Calculated properties

Si0.4N0.4O0.2 glass, carbon in an interstitial position (C_i), site average | HSE (remark: this method missed its lab check in oxides; a learned potential made the glass; only 2 of 6 sites gave a value) | ε_vert(0→+1) − E_VBM: -0.12 eV | vertical trap depth below the conduction band edge for q = 0 → +1: 4.86 eV
amorphous Al2O3, Zr on Al's site, mean over sites | HSE (remark: this method missed its lab check; a learned potential made the glass) | ε_vert(0→+1) − E_VBM: 3.16 eV | vertical trap depth below the conduction band edge for q = 0 → +1: 2.30 eV | ε_vert(-1→0) − E_VBM: 3.07 eV | vertical trap depth below the conduction band edge for q = -1 → 0: 2.39 eV
Y0.4O0.6 glass, gadolinium substituting for yttrium (Gd_Y), site average | HSE (remark: this method missed its lab check; a learned potential made the glass) | ε_vert(+1→0) − E_VBM: 2.27 eV | vertical trap depth below the conduction band edge for q = +1 → 0: 2.90 eV
Hf0.3333O0.6667 glass, nitrogen in an interstitial position (N_i), site average | HSE (remark: this method missed its lab check; a learned potential made the glass; only 2 of 6 sites gave a value) | ε_vert(+1→0) − E_VBM: 4.26 eV | vertical trap depth below the conduction band edge for q = +1 → 0: 1.42 eV
amorphous Si3N4, Fe on Si's site, mean over sites | HSE (remark: this method missed its lab check in oxides; a learned potential made the glass) | ε_vert(-1→-2) − E_VBM: 3.27 eV | vertical trap depth below the conduction band edge for q = -1 → -2: 0.94 eV | ε_vert(-2→-1) − E_VBM: 1.71 eV | vertical trap depth below the conduction band edge for q = -2 → -1: 2.50 eV